cubic LiScIn2F6 (Fm-3m) was studied in r2SCAN+rVV10, where its enthalpy of formation equals -3.03 eV/atom.
orthorhombic LaClF2 (Cmcm) was studied in r²SCAN, where its enthalpy of formation equals -3.92 eV/atom.
orthorhombic NaAgLuF5 (C2221) was studied in r²SCAN, where its enthalpy of formation equals -3.21 eV/atom.
Within r²SCAN, AlPO4 (Cmcm) is found to have an enthalpy of formation of -2.81 eV/atom. Experiment gives AlPO4 (phase not stated) a formation enthalpy of -1733.8 kJ/mol (single crystal, 298 K).
tetragonal cesium tetrafluorooxovanadate(V) (CsVOF4) (P4) was studied in r2SCAN+rVV10, where its enthalpy of formation equals -3.09 eV/atom.
Within r²SCAN, K2PdI2Br4 (Cm) is found to have an enthalpy of formation of -1.03 eV/atom.
C15 CaNi2 (Fd-3m) was studied in revPBE, where its enthalpy of formation equals -0.16 eV/atom.
Within r²SCAN, ZrTc2 (I4/mmm) is found to have an enthalpy of formation of -0.19 eV/atom.
rhombohedral NiCoF6 (R-3) was studied in r2SCAN+U, where its enthalpy of formation equals -1.96 eV/atom.
Within r²SCAN, TiNiP (Pnma) is found to have an enthalpy of formation of -1.13 eV/atom.
tetragonal RuCuNb2 (P4/mmm) was studied in PET-OMAD-S (machine-learned potential), where its enthalpy of formation equals 0.00 eV/atom.
orthorhombic RbTlPb2F6 (Pmc21) was studied in r2SCAN+rVV10, where its enthalpy of formation equals -2.50 eV/atom.
Within GGA-PBE, monoclinic ReSCl (C2/m) is found to have an enthalpy of formation of -0.69 eV/atom.
tetragonal ThOs2Si2 (I4/mmm) (spin-restricted) was studied in r²SCAN, where its enthalpy of formation equals -0.83 eV/atom.
hexagonal chromium trichloride (CrCl3) (P63/mcm) was studied in r2SCAN+rVV10, where its enthalpy of formation equals -1.55 eV/atom. Experiment gives CrCl3 (hexagonal) a formation enthalpy of -563.2 kJ/mol (298 K).
Within r²SCAN, hexagonal CaTmNiGe3 (P6/mmm) is found to have an enthalpy of formation of -0.71 eV/atom.
Within AM05, tetragonal Ta3Ru2W (P4/mmm) is found to have an enthalpy of formation of -0.28 eV/atom.
Within GGA-PBE, β-neodymium (spin-restricted) is found to have an enthalpy of formation of 0.13 eV/atom.
Within r²SCAN, Cs2(N3)Cl (I4/mmm) is found to have an enthalpy of formation of -0.85 eV/atom.
Within r2SCAN+rVV10, LaThN2I (I4mm) is found to have an enthalpy of formation of -1.93 eV/atom.
Within r²SCAN, hexagonal WMnP2 (P63/mmc) is found to have an enthalpy of formation of -0.52 eV/atom.
Within PET-OMat-S (machine-learned potential), hexagonal cadmium(II) sulfide is found to have an enthalpy of formation of -0.65 eV/atom. When CdS (P63mc) is measured, the formation enthalpy is -149.4 kJ/mol, or -0.7742 eV/atom (hexagonal, 298 K).
hexagonal HfIrSn (P-62m) was studied in GGA-PBE, where its enthalpy of formation equals -0.67 eV/atom.
rhombohedral LiLuS2 (R-3m) was studied in HSE06, where its enthalpy of formation equals -2.02 eV/atom.
hexagonal zinc(II) sulfide (wurtzite input cell) was studied in PET-OMAD-S (machine-learned potential), where its enthalpy of formation equals -0.83 eV/atom. In experiments on ZnS (phase not stated), the formation enthalpy is -48.5 kcal/mol (298 K).
Within r2SCAN+rVV10, NiMnN (P4/mmm) is found to have an enthalpy of formation of -0.19 eV/atom.
orthorhombic CaLa2NiO6 (Cmc21) was studied in r2SCAN+U, where its enthalpy of formation equals -2.67 eV/atom.
Within r²SCAN, tetragonal NaPd2H2 (I4/mmm) is found to have an enthalpy of formation of -0.16 eV/atom.
tetragonal CsTlPo2 (I4/mcm) was studied in r2SCAN+rVV10, where its enthalpy of formation equals -0.56 eV/atom.
trigonal Al4Sb2O9 (P-3) was studied in r²SCAN, where its enthalpy of formation equals -2.67 eV/atom.
Within r²SCAN, tetragonal PdTlPb6 (I4/m) is found to have an enthalpy of formation of -0.07 eV/atom.
Ti2GaC MAX phase (P63/mmc) was studied in GGA-PBEsol, where its enthalpy of formation equals -0.82 eV/atom.